PBEsol gives the (310) surface of Ta3Rh (Pm-3n) a work function φ of 4.28 eV.

r2SCAN gives Ti2V3CrB2C4 (Amm2) a largest local moment of 0.92 μ_B, a μ0M of 0.00 T, an abs((N_↑ − N_↓)/(N_↑ + N_↓)) at EF of 0.00 % and a magnetic energy difference ΔE = E_other − EFM (lowest-energy other order) of -19 meV per magnetic atom.